Calculated properties

TaMnPd₆ [P-6m2] by PET-OMat-S (machine-learned potential) (remark: without LO-TO splitting) → ω_max(Γ) 225 cm^-1
Zr2Re2OsZn [Cmcm], (001) surface by r2SCAN → γ_surf 2.27 J/m2
AlGe [Cmc2₁] by r2SCAN → absolute value of eQV_zz/h at the germanium nucleus 82.9 MHz, frequency of the uppermost Ge NQR line 13.6 MHz
Ba₂TiS₄ [Pnma], Nb_Ti defect by r²SCAN+rVV10 with HSE06 band edges (remark: further charges may be stable) → emission bandwidth at 300 K for hole capture by a center of charge 0 0.40 eV
La2Ir4GaSi3 [P-4m2] by r2SCAN → unscreened free-carrier plasma energy ħω_p 3.86 eV, smallest eigenvalue of the unscreened plasma frequency tensor 2.63 eV, first (lowest) plasmon energy 16.31 eV, solar absorptance of an opaque sample 46 %, daylight transmittance of a 10 nm film 28 %, width of the hyperbolic frequency range 0.00 eV
Na₂Cr₂O₇·2H₂O [P2₁] by r²SCAN shifted to the HSE06 gap → RI (long-wavelength limit) 1.83, optical dielectric constant 3.36, 589 nm refractive index 1.89, long-wavelength refractive-index anisotropy 0.078, Δn at 589 nm 0.084, Abbe number 19; vs expt.: refractive index = 1.6994 (single listed value)
zinc-blende HgSe, +1% (110) biaxial strain by PBEsol+D3 → strain energy Es 0.970 meV/atom, average in-plane normal stress (+ tensile, − compressive) 0.678 GPa
KCoCrSe₃ [P2₁/m] by r²SCAN shifted to the HSE06 gap → theoretical absorption threshold measured from the band-gap energy 0.41 eV, photon energy hν at the 10 per micron onset of direct absorption 2.22 eV, limiting efficiency of a 0.5-micrometre-thick solar cell based on the direct absorption spectrum 18.6 %
SnGe₃O₈ [Immm], Hᵢ defect, growth conditions giving the lowest defect formation energy by r²SCAN with HSE06 band edges → formation energy E_f of the defect with charge +1 for a Fermi level at the top of the valence band -1.75 eV, formation energy E_f of the defect with charge 0 for a Fermi level at the top of the valence band 1.51 eV
non-crystalline Ta₂O₅-La₂O₃ (48 mol% La₂O₃, balance Ta₂O₅) by r2SCAN (remark: a learned potential made the glass) → zero-frequency dielectric constant 21.546
Ca₂OSe [Pmmn] by r2SCAN → κph,a (300 K, r2SCAN BTE) 5.35 W/m-K, κL along b at 300 K (r2SCAN, phonon BTE) 8.25 W/m-K, κph ∥ c (300 K, BTE, r2SCAN) 4.10 W/m-K, phonon MFP at 50% of cumulative κL at 300 K from the Boltzmann transport equation with r2SCAN 12.8 nm, κL (avg., isotopically pure, 300 K, r2SCAN-BTE) 6.05 W/m-K, r2SCAN BTE 4ph share of heat-carrying phonon scattering at T = 300 K 9.3 %
TiNbB₄ [P6/mmm] by anisotropic Eliashberg theory in r²SCAN → superconducting transition temperature from anisotropic Eliashberg theory in r2SCAN, including any correction for spin-orbit coupling 0.0 K
CaCo₂Cl₆ [C2/m] by r²SCAN+U+rVV10 → a-axis hole mass mh,a 4.9 m_0, hole effective mass along the b axis 6.6 m_0, hole effective mass perpendicular to the ab plane 13 m_0
IrGa [P213] by r2SCAN → bulk modulus B 218 GPa
Ti₆TaIr₅ [Immm] by r2SCAN → real permittivity ε′ at 633 nm -0.65, dielectric loss factor ε″ at 633 nm wavelength 35
rhombohedral AgTaO₃ [R3c], using the r²SCAN-relaxed structure by G0W0 from r²SCAN → theoretical band-gap energy 3.69 eV
gamma-AlO(OH) [Cmc2₁] by r²SCAN+rVV10 → bulk modulus B 118 GPa; vs expt.: AlO(OH) (phase not stated): bulk modulus = 134 GPa
Ca2(O2)Br2 [C2/m] by HSE06 → theoretical band-gap energy 4.54 eV
K2PdSe2 [Immm] by r²SCAN+rVV10 → average phonon frequency of the K atoms 115 cm^-1, average phonon frequency of the Pd atoms 146 cm^-1, average phonon frequency of the Se atoms 137 cm^-1
YCo(BO₃)₂ [R-3] by r²SCAN+U → density 4.53 g/cc, decomposition energy ΔEd (compound minus competing phases) 49 meV/atom
HfZr3P4 [P-6m2], P-6m2 order with 15% unlike pairs by r2SCAN → density 6.465 g/cc, average nearest-neighbor distance ⟨dNN⟩ 2.611 Å, unit cell dimension a 3.697 Å, c-axis lattice parameter 25.00 Å
La₂RuAl₃ [R-3m] by r2SCAN → Drude plasma frequency 3.60 eV, root-mean-square Fermi velocity 3.90 ×10⁵ m/s, ρλ 15.8 ×10⁻¹⁶ Ω m²
TlCeAlSe₄ [P2₁/m] by r²SCAN+rVV10 → Al 3p orbital occupancy per atom 1.7, Se 4p orbital occupancy per atom 4.5, occupied Se 4p band center relative to the valence band maximum -2.23 eV
Rb₃MgPa₃S₈ [R-3m] by HSE06 → theoretical bandgap Eg for a single spin orientation 3.45 eV